Simulation summary

At the r²SCAN level, Mg2GeSiN4 (I-4) shows an energy separation to the next conduction band at the CBM of 0.06 eV, a minimum energy spacing between the highest and second-highest valence bands near the band edge of 0.18 eV, a minimum eigenvalue of the hole effective-mass tensor of 1.69 m_0, a hole effective mass in the heaviest direction of 2.46 m_0, an abs(E_v↑ − E_v↓) of 0.00 eV and a splitting between the top two valence bands at the VBM of 0.35 eV.